DFT results

crystal & space group & theory & crystallographic density D$_x$ [g/cm^3] & energy relative to competing phases [meV atom⁻¹] & cohesion energy [eV per atom] & DOS(E$_F$) [per eV per atom] \\
\hline
PuAu2Si2 & I4/mmm & r²SCAN & 12.33 & -109 & 4.41 & 0.67 \\